First-principles data

Compound	Space group	Theory	Result
monoclinic C2H6F3NOSi	P2_1/c	r2SCAN+rVV10	average electron effective mass 1.60 m0
orthorhombic MnCo2O6	Cmce	r2SCAN+U+rVV10	⟨q_Bader⟩(Co) 1.68 e; ⟨q_Bader⟩(Mn) 2.00 e; ⟨q_Bader⟩(O) -0.89 e